TlSb(CO3)2 [C2/c, monoclinic] was studied in r2SCAN + spin-orbit coupling, where its spin-splitting energy ΔE (VB) equals 0.00 meV, its valence-band linear Rashba/Dresselhaus spin-splitting coefficient equals 0.00 eV Å, its CB spin splitting equals 0.00 meV and its conduction-band spin-splitting constant α equals 0.00 eV Å.